Simulation summary

KSbS2 [C2/c] by PET-MAD-S 1.6 (machine-learned potential) -> volume of the unit cell (Z = 4) 477.4 Å³
Hf3Zr3PtSb2 [P-62m] by PET-OMat-S (machine-learned potential) -> volume of the unit cell 195.8 Å³, number of formula units Z 1, volume per atom 21.76 Å³
mercury(II) fluoride [Fm-3m, #225] by r2SCAN+rVV10 -> cell volume V (12 atoms) 168.2 Å³
CoAuIn4 [R-3m, #166] by rSCAN -> unit cell volume (hexagonal axes, 18 atoms) 386.8 Å³
Rb2Ag2HfSe4 [C222, #21] by DFT (PBEsol) -> volume of the unit cell (18 atoms) 519.9 Å³
MgInGaS4 [I-4, #82] by r2SCAN meta-GGA -> volume of the conventional unit cell 330.5 Å³, number of atoms in the cell 14, volume per atom 23.61 Å³
InAl3As4 [Amm2] by r2SCAN meta-GGA -> conventional cell volume 386.5 Å³, number of formula units Z 2, volume per atom 24.15 Å³
Zr4In2N [I41/amd] by SevenNet-l3i5 (machine-learned potential) -> unit-cell volume (28 atoms) 547.4 Å³
CaAs2Se4 [C2, #5] by r2SCAN meta-GGA -> unit-cell volume (42 atoms) 1205 Å³
TaW2Mo8 [C2/m, #12] by MACE-MPA-0 (machine-learned potential) -> unit-cell volume 351.3 Å³, number of atoms in the cell 22
Fe7Ni3 [C2/m] by r2SCAN meta-GGA -> volume of the conventional unit cell (Z = 2) 230.4 Å³
Be3ZnSe4 [P-43m] by HSE06 hybrid DFT -> unit cell volume (Z = 1) 148.0 Å³